Simulation summary

- Ge2Sb2Te5 (Cm): PET-MAD-S 1.6 (machine-learned potential) volume of the unit cell (Z = 2) 573.7 Å³, volume per atom 31.87 Å³
- HfY3As4 (Cmmm, no. 65): DFT-r2SCAN volume of the unit cell 370.4 Å³, number of formula units Z 2, volume per atom 23.15 Å³